First-principles data

Na7VO6 in Pna21 by r2SCAN => total spin moment per formula unit 0.00 μB
Zn3BaO4 in #36 by HSEsol => total spin moment per formula unit 0.00 μB
Fe7Ge in #139 by r2SCAN => total spin moment per formula unit 18.59 μB
USbS in #139 by HSE06 (remark: other calculations of this phase find no net moment) => total spin moment per formula unit 2.60 μB
TlPuO in P4/nmm by r2SCAN => total spin moment per formula unit 5.08 μB
Ni2Pd2PtCoFe6 in #8 by r2SCAN (remark: another spin order may be lower) => total spin moment per formula unit 21.59 μB
Ir3Si2 in #164 by r2SCAN => total spin moment per formula unit 0.00 μB
MgAg2GeSe4 in #82 by HSE06 => total spin moment per formula unit 0.00 μB
Pd4PtFeMn2 in #25 by PBEsol (remark: not the ground state) => total spin moment per formula unit 12.11 μB
CoZn3O4 in #26 by r2SCAN+U => total spin moment per formula unit 0.00 μB
aluminum oxychloride (AlOCl) in #29 by r2SCAN+rVV10 => total spin moment per formula unit 0.00 μB
Bi2Zn2Na in #139 by r2SCAN+rVV10 => total spin moment per formula unit 0.00 μB
germanium disulfide (GeS2) in #122 by HSE06 => total spin moment per formula unit 0.00 μB
CdMnZnTe3 in Imm2 by LDA (remark: other calculations of this phase find no net moment) => total spin moment per formula unit 5.00 μB
VKP4O12 in #12 by r2SCAN+U => total spin moment per formula unit 2.00 μB
Ti3CdN2 in #194 by LDA => total spin moment per formula unit 0.00 μB
PdMgSm2O6 in #14 by PBE (remark: 4f moments left out) => total spin moment per formula unit 0.00 μB
PdBaAs2 in #63 by r2SCAN => total spin moment per formula unit 0.00 μB
L21 MnPd2Ge by r2SCAN => total spin moment per formula unit 4.34 μB
GeSbTe3 in #148 by vdW-DF-cx => total spin moment per formula unit 0.00 μB
Ir2Li3Si6 in #156 by r2SCAN => total spin moment per formula unit 0.00 μB
SnCo2Zr2Te in #26 by r2SCAN+rVV10 (remark: the magnetic order is undecided) => total spin moment per formula unit 0.00 μB
Ba2La(CO3)3F in P21/m by r2SCAN => total spin moment per formula unit 0.00 μB
WBa2PN5 in #11 by r2SCAN => total spin moment per formula unit 0.00 μB